Calculated properties

LDA predicts that Cr2NiAu (#123) has a ΔE_f of 0.2 eV/atom.